- GdTa3O9 (space group C2/m), neutral O vacancy, site 8j at 0.09 0.21 0.57, O-rich: r2SCAN ΔE_f 5.3 eV